DFT results

Ni4GeSi3 in Pm
functional: PBE
cell volume V: 100.8 Å³
number of formula units Z: 1

triclinic SrBO3 in P1
functional: MACE-MPA-0 (machine-learned potential)
unit cell volume: 143.2 Å³
number of formula units Z: 2

cubic perovskite caesium lead iodide
functional: AM05
volume of the conventional unit cell (Z = 1): 254.5 Å³

tetragonal CaTiPt2Al in I-4m2
functional: r2SCAN
unit cell volume (10 atoms): 192.6 Å³

YAuF6 in Pna21
functional: r²SCAN+rVV10
volume of the conventional unit cell (32 atoms): 474.9 Å³
volume per atom: 14.84 Å³

tetragonal lutetium orthotantalate in P-4m2
functional: WC
volume of the conventional unit cell: 66.28 Å³
number of atoms in the cell: 6

orthorhombic Sc3NiSi3 in Pnma
functional: r2SCAN
unit cell volume (Z = 4): 462.6 Å³
volume per atom: 16.52 Å³

orthorhombic VTaNbC3 in Imm2
functional: PBEsol
conventional cell volume (Z = 2): 124.0 Å³

B2 CoFe
functional: EAM (force field)
conventional cell volume (Z = 1): 22.75 Å³
volume per atom: 11.37 Å³

rhombohedral In4BAs5 in R3m
functional: PBEsol
cell volume V (hexagonal axes): 759.0 Å³
number of formula units Z: 3
volume per atom: 25.30 Å³

cubic Y4ZnAs4O in P-43m
functional: SevenNet-0 (machine-learned potential)
unit cell volume (Z = 1): 226.8 Å³

tetragonal NdPt2Zn4 in P42/mnm
functional: r2SCAN
volume of the conventional unit cell (14 atoms): 241.5 Å³